tantalum oxynitride (space group C2/m) by r²SCAN => magnetic moment 0.00 μB/formula unit
PdGa2Al3 (space group I4cm) by r²SCAN => magnetic moment 0.00 μB/formula unit